Task: estimate the r²SCAN result for Sb-doped TiGe₂(010)/Ge(001) interface (Sb on Ge site) (at a coverage of 1.24 × 10¹⁴ atoms cm⁻²) (remark: the Fermi level reaches a band edge; an idealized interface; this method failed its lab check).
Answer: barrier height for electrons (ΦB,n) 0.27 eV and Schottky barrier height for holes 0.08 eV